DFT results

crystal; symmetry; method; result
Ba4N4ClF; #5; PET-MAD-S 1.6 (machine-learned potential); "unit cell volume 452.3 Å³; number of formula units Z 2"
defect chalcopyrite CdAl2Te4; -; vdW-DF-cx; "unit cell volume 455.0 Å³; number of formula units Z 2"
K2Na2PBr; #99; DFT (LDA); "unit cell volume (Z = 1) 168.5 Å³; volume per atom 28.08 Å³"
Na2Sb2SeS3; #6; PET-OMat-S (machine-learned potential); "unit cell volume 194.4 Å³; number of formula units Z 1; volume per atom 24.30 Å³"
FeB-type TiSi; Pnma; OFR2; unit cell volume (Z = 4) 116.9 Å³
NiCu2Zn; #123; PET-OMAD-S (machine-learned potential); "unit cell volume (Z = 1) 45.61 Å³; volume per atom 11.40 Å³"
Cr3Si-type Nb3Rh; -; DFT-PBE; "unit cell volume 137.6 Å³; number of atoms in the cell 8"
ZrHfO4; #30; SevenNet-0 (machine-learned potential); "unit cell volume 152.3 Å³; number of formula units Z 2; volume per atom 12.69 Å³"